When RaZrS3 [Pnma] is calculated with r2SCAN+rVV10, the density is 5.38 g/cm³, the energy above the lowest-energy combination of other phases is -17 meV per atom and the atomization energy per atom is 5.51 eV atom⁻¹.
We ran DFT-r2SCAN on ScHfB4 [P6/mmm] and found that its density is 7.41 g/cm³, its atomization energy per atom is 6.86 eV atom⁻¹ and its N(EF) is 0.21 per eV per atom.
We ran r2SCAN+U on V₁₃K₄O₈F₁₄ [Cmmm] and found that its density is 4.09 g/cm³ and its energy above the lowest-energy combination of other phases is 37 meV per atom.
We ran DFT-r2SCAN on Ba2Sr2Co2Fe2O9 [P4/mmm] and found that its density is 5.93 g/cm³ and its atomization energy per atom is 5.23 eV atom⁻¹.
When Rh₄YLi [F4̄3m] is calculated with DFT-PBEsol, the density is 8.68 g/cm³ and the N(EF) is 1.19 per eV per atom.
We ran r2SCAN+rVV10 on TlCuSe [Cmcm] and found that its density is 7.45 g/cm³ and its atomization energy per atom is 3.26 eV atom⁻¹.
When InZrCo₂ [Fm3̄m] is calculated with DFT-r2SCAN, the density is 8.61 g/cm³, the energy above the lowest-energy combination of other phases is -35 meV per atom, the atomization energy per atom is 4.69 eV atom⁻¹ and the N(EF) is 0.28 per eV per atom.
We ran r2SCAN+rVV10 on Sn₂Bi₂Se₅ [C2/m] and found that its density is 6.52 g/cm³ and its atomization energy per atom is 3.25 eV atom⁻¹. Experiment gives Sn2Bi2Se5 (orthorhombic) a density of 6.7046 g/cm³ (calculated from X-ray cell).
When Al₂SeS₂ [I4₁md] is calculated with r2SCAN+rVV10, the density is 2.73 g/cm³, the energy above the lowest-energy combination of other phases is 18 meV per atom and the atomization energy per atom is 4.42 eV atom⁻¹.
When FeLi₂O₃ [C2/c] is calculated with r2SCAN+U, the density is 3.81 g/cm³.
We ran DFT-r2SCAN on HgPd₂Gd [Fm3̄m] and found that its density is 12.19 g/cm³, its energy above the lowest-energy combination of other phases is 37 meV per atom, its atomization energy per atom is 3.84 eV atom⁻¹ and its N(EF) is 0.50 per eV per atom.
We ran DFT-r2SCAN on Ni₅YGe₃ [Cmcm] and found that its density is 7.73 g/cm³, its energy above the lowest-energy combination of other phases is 45 meV per atom, its atomization energy per atom is 4.81 eV atom⁻¹ and its N(EF) is 0.56 per eV per atom.
When V₂Y₃N₆ [I4/mmm] is calculated with DFT-r2SCAN, the density is 5.60 g/cm³, the energy above the lowest-energy combination of other phases is -12 meV per atom, the atomization energy per atom is 6.16 eV atom⁻¹ and the N(EF) is 0.21 per eV per atom.
When bromine (Br) [Pm3̄m] is calculated with r2SCAN+D3, the density is 4.64 g/cm³ and the N(EF) is 1.23 per eV per atom. Experimentally, Br2 (orthorhombic, Cmce) has a density of 4.2 g/cm³ (0 K).
When Mn₂NaSbTe [P3m1] is calculated with r2SCAN+rVV10, the density is 4.80 g/cm³, the energy above the lowest-energy combination of other phases is 54 meV per atom and the atomization energy per atom is 3.18 eV atom⁻¹.
We ran r2SCAN+rVV10 on silver periodate (AgIO₄) [I4̄2m] and found that its density is 5.42 g/cm³, its energy above the lowest-energy combination of other phases is 203 meV per atom and its atomization energy per atom is 2.78 eV atom⁻¹. In experiments on AgIO4 (I41/a), the density is 5.57 g/cm³.
We ran r2SCAN+D4 on Bi₃C₄O₈Cl₅ [P1] and found that its density is 4.64 g/cm³ and its energy above the lowest-energy combination of other phases is 91 meV per atom.
When Ca3Co5O10 [C2/m] is calculated with r2SCAN+U, the density is 4.95 g/cm³ and the energy above the lowest-energy combination of other phases is 110 meV per atom.
When PdKRbO₂ [Imm2] is calculated with r2SCAN+rVV10, the density is 5.23 g/cm³, the energy above the lowest-energy combination of other phases is 8 meV per atom and the atomization energy per atom is 3.57 eV atom⁻¹.
When CrSrAs₂ [P2₁/m] is calculated with DFT-PBE, the density is 5.35 g/cm³, the energy above the lowest-energy combination of other phases is 43 meV per atom, the atomization energy per atom is 3.52 eV atom⁻¹ and the N(EF) is 0.53 per eV per atom.
We ran DFT-PBE on IrHf₂Ge [P2₁/m] and found that its density is 13.59 g/cm³, its atomization energy per atom is 6.76 eV atom⁻¹ and its N(EF) is 0.81 per eV per atom.
When TlCsF₂ [P4/nmm] is calculated with r2SCAN+rVV10, the density is 7.04 g/cm³ and the atomization energy per atom is 3.55 eV atom⁻¹.
When strontium molybdate (SrMoO₄) [P4/nbm] is calculated with r2SCAN+rVV10, the density is 4.80 g/cm³ and the atomization energy per atom is 5.99 eV atom⁻¹. Experiment gives SrMoO4 (scheelite, I41/a) a density of 4.662 g/cm³.
We ran r2SCAN+rVV10 on high-temperature cubic potassium perchlorate and found that its density is 2.30 g/cm³, its energy above the lowest-energy combination of other phases is 76 meV per atom and its atomization energy per atom is 3.00 eV atom⁻¹. In the lab, KClO4 (F-43m) shows a density of 2.177 g/cm³ (cubic, 613 K, X-ray density, X-ray powder diffraction).